First-principles data

ordered Cd₀.₅Zn₀.₅S (space group P4̄m2) was studied in PBE+D3, where its volume of the unit cell (4 atoms) equals 88.34 Å³.
In₃P₂Sb (space group P4̄m2) was studied in DFT-HSE06, where its volume of the unit cell equals 342.7 Å³ and its number of formula units Z equals 2.